[BLYP] orthorhombic Sb2S3 (remark: it relaxed far from the starting structure): unit-cell volume (20 atoms) = 664.0 Å³
[PBEsol] monoclinic Ca3YZr2N6 in C2/m: unit cell volume (24 atoms) = 324.4 Å³
[PET-OMAD-S+D3(BJ) (machine-learned potential)] montroydite (HgO) in Pnma: conventional cell volume = 122.9 Å³, number of formula units Z = 4, volume per atom = 15.36 Å³
[LDA] TiHfAu in P-3m1: conventional cell volume (6 atoms) = 102.5 Å³
[r²SCAN] orthorhombic ZnAlGeN3 in Pna2_1: unit-cell volume (Z = 12) = 794.9 Å³
[PBE] Pt10AuAlAs2 in Pmmm: conventional cell volume (Z = 1) = 228.9 Å³
[r²SCAN+rVV10] orthorhombic MgMnTe2 in Pnnm: cell volume = 201.7 Å³, number of formula units Z = 2
[r²SCAN] LiTiNO in P-6m2: unit cell volume (4 atoms) = 40.07 Å³
[MACE-MPA-0+D3(BJ) (machine-learned potential)] monoclinic In2GaAlS6 in Cm: unit cell volume = 416.7 Å³, number of formula units Z = 2
[r²SCAN] orthorhombic TiTa2Rh3 in Cmmm: unit cell volume (Z = 4) = 368.2 Å³
[HSE06+D3] C4H7N5 in Cm: unit cell volume (Z = 2) = 291.8 Å³
[r²SCAN+rVV10] triclinic Zr3B2P8O24F10 in P-1: volume of the unit cell (Z = 1) = 593.1 Å³
[r²SCAN+rVV10] orthorhombic CsK2Sn2Cl7 in Imm2: unit cell volume = 784.1 Å³, number of formula units Z = 2
[PBEsol] trigonal In6PSb5 in P3m1: unit-cell volume (Z = 1) = 396.2 Å³, volume per atom = 33.01 Å³
[PET-MAD-S 1.6 (machine-learned potential)] monoclinic ordered Zr0.5Ti0.5O2 in P2/c: volume of the unit cell (12 atoms) = 154.3 Å³
[PBEsol] rhombohedral Sc4CoCu2Ga in R-3m: volume of the unit cell (hexagonal axes, Z = 3) = 393.8 Å³
[r²SCAN+rVV10] Tl2TiCl4F2 in C2/m: unit cell volume = 403.0 Å³, number of formula units Z = 2
[PBE] YHfSbO6 in P-31c: cell volume V (18 atoms) = 244.4 Å³
[r²SCAN+U] orthorhombic Ag3Ni2F7 in Imm2: conventional cell volume = 304.6 Å³, number of formula units Z = 2
[r²SCAN] orthorhombic ordered Mg0.25Hg0.5Zn0.25O in Pmmm: cell volume = 100.3 Å³, number of atoms in the cell = 8, volume per atom = 12.53 Å³
[r²SCAN] orthorhombic ZnGaAsS in Pmm2: cell volume = 423.4 Å³, number of atoms in the cell = 20
[PBEsol] zinc-blende BP: unit cell volume = 92.37 Å³, number of atoms in the cell = 8, volume per atom = 11.55 Å³
[r²SCAN+rVV10] trigonal MgGaAt5 in P-3m1: unit cell volume (Z = 2) = 672.6 Å³
[PET-OMat-S (machine-learned potential)] LiNbCoAl in F-43m: volume of the conventional unit cell = 212.6 Å³, number of formula units Z = 4
[r²SCAN] tetragonal ZnAu2O2 in P4_12_12: unit-cell volume (20 atoms) = 289.4 Å³
[r²SCAN] diaspore (AlO(OH)) in Pnma: unit cell volume (16 atoms) = 117.8 Å³
[r²SCAN] monoclinic LiCaGaP2 in C2/m: cell volume V (20 atoms) = 404.6 Å³
[PBEsol] monoclinic La2ScGaO6 in P2_1/c: unit cell volume = 247.9 Å³, number of formula units Z = 2, volume per atom = 12.39 Å³
[r²SCAN+rVV10] orthorhombic HfGe4Bi5 in Pmm2: conventional cell volume = 514.8 Å³, number of formula units Z = 2
[PET-OMat-S (machine-learned potential)] Zn3HgSTe3 in P3m1: volume of the unit cell = 231.0 Å³, number of formula units Z = 1
[r²SCAN+U+rVV10] orthorhombic MnBC5O5Cl2 in Fdd2: unit cell volume = 1820 Å³, number of atoms in the cell = 112
[PET-MAD-S 1.6 (machine-learned potential)] GaP: cell volume V (Z = 4) = 161.8 Å³